{"formula": "VSb2Se4", "sg": "C2/m", "case": "at 300 K", "xc": "r²SCAN+rVV10", "a-axis κph within one 100 nm crystallite [W/(m K)]": 1.1, "single-grain lattice thermal conductivity κl (b axis, 100 nm grain) [W/(m K)]": 3.2, "lattice thermal conductivity along the c axis within a single 100 nm grain [W/(m K)]": 0.48}
{"formula": "Sr3In(BO3)3", "sg": "R-3", "case": "at 600 K", "xc": "r2SCAN", "a-axis κph within one 100 nm crystallite [W/(m K)]": 1.0, "single-grain lattice thermal conductivity κl (b axis, 100 nm grain) [W/(m K)]": 1.0, "lattice thermal conductivity along the c axis within a single 100 nm grain [W/(m K)]": 1.3}